Simulation summary

crystal & symmetry & system & theory & remark & result & experiment \\
\hline
LaMgAlS$_{4}$ & Imma & - & r2SCAN & - & ρ 3.26 g/cm^3; formation energy with respect to competing phases 185 meV per atom; cohesive energy 4.68 eV atom⁻¹ & - \\
Hf$_{5}$C$_{2}$ & P6$_{3}$/mmc & - & r2SCAN & - & ρ 12.57 g/cm^3; formation energy with respect to competing phases 86 meV per atom; cohesive energy 7.30 eV atom⁻¹; total DOS at the Fermi energy 0.61 per eV per atom & - \\
Ca$_{2}$MnV$_{3}$O$_{6}$ & C2/m & - & r2SCAN & - & ρ 4.80 g/cm^3; formation energy with respect to competing phases 115 meV per atom; cohesive energy 5.69 eV atom⁻¹ & - \\
NaMnNbO$_{3}$ & P3m1 & - & r2SCAN+U & - & ρ 5.29 g/cm^3; formation energy with respect to competing phases 76 meV per atom & - \\
rhombohedral Sb$_{2}$Se$_{3}$ & - & nonmagnetic calculation & r2SCAN+rVV10 & - & ρ 5.87 g/cm^3; cohesive energy 3.01 eV atom⁻¹ & Sb2Se3 (Pnma): density = 5.81 g/cm³ (300 K), cohesive energy = 2.82 eV per atom (heats of formation) \\
Co2Te3O8 & C2/c & - & r2SCAN+U & - & ρ 5.46 g/cm^3; formation energy with respect to competing phases -25 meV per atom & - \\
Ga$_{3}$As$_{2}$Sb & Immm & - & r2SCAN & - & ρ 6.483 g/cm^3; mean nearest-neighbour distance 2.632 Å; a 3.762 Å; b-axis length 5.499 Å; unit-cell edge length c 11.90 Å; ⟨d⟩ from the Ga site to its 6 NNs 2.744 Å & - \\
Sr$_{5}$As$_{2}$S$_{2}$ & Cmcm & - & r2SCAN & - & ρ 3.81 g/cm^3; formation energy with respect to competing phases 54 meV per atom; cohesive energy 4.08 eV atom⁻¹ & - \\
Si-Zr-O-N glass (cation ratio Si:Zr = 93:7, N/(N+O) = 0.87) & - & - & r2SCAN+rVV10 & a learned potential made the glass & mass density 3.18 g/cm^3 & - \\
Ba24Mn7SiO40 & I-4m2 & - & HSE06 & - & ρ 5.83 g/cm^3; formation energy with respect to competing phases 35 meV per atom & - \\
aluminum boron oxide glass (B/(Al+B) = 0.29) & - & - & r2SCAN+rVV10 & a learned potential made the glass & mass density 2.92 g/cm^3 & - \\
Ba$_{2}$PdCu$_{3}$Sb$_{4}$ & P$\bar{4}$m2 & - & r2SCAN & - & ρ 7.36 g/cm^3 & - \\